- CuSnIrS4 in Imma, no. 74: HSE06 with spin–orbit coupling relaxation-time-normalized electrical conductivity of the undoped crystal at 900 K 0.00058 ×10¹⁸ per Ω m s
- Bi3SbSe3 in P21/m, no. 11: r²SCAN+rVV10 N(EF) with SOC 0.01 per eV per atom
- cubic BaF2 in Fm-3m, no. 225, Cu_i defect: r²SCAN with HSE06 band edges full width at half maximum of the emission band at room temperature for electron capture at charge +2 0.87 eV
- CuMg2GaS4(001) slab in I-42m, no. 121, terminated by half a plane of CuGa, with 2 S beneath, from the bulk band edges: HSE06 surface ionisation energy 6.33 eV